formula, symmetry, case, theory, result
Pd3Ga7, "Im-3m, no. 229", -, r²SCAN, superconducting transition temperature for μ* = 0.10 0.39 K; superconducting transition temperature for μ* = 0.16 0.00 K
Ga2Se2S, "Cc, no. 9", at 600 K, r²SCAN, median phonon MFP for thermal transport 46 nm; median group speed of heat-conducting phonon modes 2.0 km/s; median phonon lifetime (heat-carrying modes) 20 ps
TiFeIrGa, F-43m, -, r²SCAN, phonon band center 206 cm⁻¹; Debye temperature from the mean phonon frequency 396 K; width of the widest forbidden frequency range between phonon bands 18 cm⁻¹; zero-point energy 38.3 meV atom⁻¹; c_v at 298 K 0.250 J/(g K)
Ca2RhPt3Al4, "P-4m2, no. 115", -, r²SCAN, ε_2 at 0.5 eV excluding the intraband (Drude) term 73; ε_2 at 0.75 eV excluding the intraband (Drude) term 66; ε_2 at 1 eV excluding the intraband (Drude) term 42; ε_2 at 1.25 eV excluding the intraband (Drude) term 31; ε_2 at 1.5 eV excluding the intraband (Drude) term 28; ε_2 at 2 eV excluding the intraband (Drude) term 14